- HfLi2F6 (P-31m), V_F center, in the growth limit that most favours this defect: r2SCAN with HSE06 band edges (remark: further charges may be stable) defect formation energy with E_F halfway between the VBM and CBM -0.68 eV
- Bi2CeTl3S6 (C2/m): r2SCAN+rVV10 formation energy from the elements -0.90 eV/atom
- arsenopyrite-type FeAsSe: HSE06 high-frequency relative permittivity 19.3, refr. index 4.39, refractive index anisotropy (Δn) 0.575, electronic zero-frequency reflectivity R(0) 0.396, clamped-ion polarisability 9.65 Å³ per formula unit
- CaSr6Ba2 (C2/m): r²SCAN volume per atom 56.5 Å³ per atom